DFT results

We ran r2SCAN+U on NiHf2O5 (space group Cmcm) and found that its maximum on-site magnetic moment is 1.69 Bohr magnetons, its saturation magnetic polarisation Js is 0.00 T and its ferromagnetic stabilization energy relative to the lowest competing magnetic order is -2 meV per magnetic atom.